Calculated properties

r2SCAN meta-GGA predicts that the RhTa/amorphous SiO₂ interface (remark: a learned potential made the glass) has a Φ_m,eff of 4.21 eV, a work function Φ of the detached electrode of 4.26 eV and an unrelaxed W_sep of 1.35 J m-2.
r2SCAN meta-GGA gives FrSO3F (space group P21/c) a fluorine electric field gradient (V_zz) of 23.0 ×10²¹ V/m² and a fluorine electric field gradient (EFG) asymmetry parameter of 0.00.
r2SCAN meta-GGA gives AlCr3VS8 (space group R3m) an upper limit of the phonon spectrum of 458 cm^-1, a maximum ω_LO(Γ) of 451 cm^-1, a phonon band centre of 261 cm^-1, a Debye temperature Θ_D based on the mean phonon frequency ⟨ω⟩ of 500 K, a largest phonon band gap of 11 cm^-1 and a ZPVE of 48.5 meV/atom.
r2SCAN meta-GGA predicts that monoclinic hafnium nickel germanide Hf₂NiGe₂ (space group C2/m, No. 12) has a Fermi-level DOS projected onto Hf 5d orbitals (per eV per Hf atom) of 0.83, a Fermi-level DOS projected onto Ni 3d orbitals (per eV per Ni atom) of 0.51, a Fermi-level DOS projected onto Ge 4s orbitals (per eV per Ge atom) of 0.009 and a Fermi-level DOS projected onto Ge 4p orbitals (per eV per Ge atom) of 0.13.
r2SCAN meta-GGA gives monoclinic NaBaBO₃ (space group C2/m, No. 12) (temp. 300 K) a κ_L along b of 1.9 W/m·K.
r2SCAN meta-GGA gives orthorhombic KTlInTaSe₄ (space group I222, No. 23) a maximum phonon frequency at Γ (simulation cell) of 275.2 cm^-1 and a mixing enthalpy with respect to I4̄2m KTl₂TaSe₄ and I4̄2m KIn₂TaSe₄ of -1.727 meV/atom.
r2SCAN meta-GGA predicts that La2IrPtZn (space group P4/nmm) has a ΔE_f of -0.85 eV/atom.
TASK gives Sn5ZnS3Se3 (space group R3) an average electron effective mass of 0.64 m_0.
r2SCAN shifted to the HSE06 gap + SOC gives monoclinic barium bismuth selenide Ba₃Bi₂Se₆ (space group C2/m, No. 12) a long-wavelength index of refraction of 2.98, an ε_∞ of 8.88, an index of refraction n for 589 nm light of 3.79, a zero-frequency electronic birefringence Δn(0) of 0.260, a Δn at 589 nm of 0.579 and a direct-transition absorption onset at α = 1 × 10⁴ cm⁻¹ of 1.31 eV.
r2SCAN meta-GGA predicts that AgZn14Al (space group Amm2) has an interband imaginary permittivity ε″ at 0.5 eV of 59, an interband imaginary permittivity ε″ at 0.75 eV of 18, an interband imaginary permittivity ε″ at 1 eV of 19, an interband imaginary permittivity ε″ at 1.25 eV of 31, an interband imaginary permittivity ε″ at 1.5 eV of 56 and an interband imaginary permittivity ε″ at 2 eV of 46.
HSE06 hybrid DFT predicts that orthorhombic cobalt(III) phosphate (space group Cmcm, No. 63) has a computed E_g (direct) of 2.74 eV.
r2SCAN meta-GGA predicts that orthorhombic cadmium selenite (space group Pnma, No. 62) has an upper limit of the phonon spectrum of 797 cm^-1, a maximum ω_LO(Γ) of 797 cm^-1, a phonon band centre of 325 cm^-1, a Debye temperature Θ_D based on the mean phonon frequency ⟨ω⟩ of 623 K, a largest phonon band gap of 150 cm^-1 and a ZPVE of 60.4 meV/atom.
HSE06+BSE predicts that monoclinic zinc tantalate (space group C2, No. 5) (under biaxial strain of +2.4% in the (001) plane, other dimensions fixed) has a binding energy E_bind of the lowest momentum-direct exciton of 0.912 eV, a lowest dipole-allowed exciton energy of 4.909 eV and a BSE refractive index at 589 nm of 2.159.
r2SCAN+rVV10 shifted to the HSE06 gap gives InAlTe3 (space group Cc) a RI at 589 nm (almost normal to the bc plane) of 3.33, a refractive index at 589 nm for light polarized along b of 3.46 and a principal refractive index at 589 nm (axis inclined 4° to c) of 4.06.
r2SCAN meta-GGA gives monoclinic lanthanum magnesium palladium oxide La₂MgPdO₆ (space group P2₁/c, No. 14) a mean on-site interatomic force constant (IFC) for La of 176 N/m, a mean on-site interatomic force constant (IFC) for Mg of 180 N/m, a mean on-site interatomic force constant (IFC) for Pd of 616 N/m and a mean on-site interatomic force constant (IFC) for O of 177 N/m.
r2SCAN+rVV10 predicts that C14H32Gd2O28 (space group P-1) has a stiffness coefficient c44 of 19.8 GPa, a stiffness coefficient c55 of 18.6 GPa, a stiffness coefficient c66 of 15.2 GPa, a stiffness coefficient c14 of -6.8 GPa, a stiffness coefficient c15 of 4.5 GPa and a stiffness coefficient c16 of -6.5 GPa.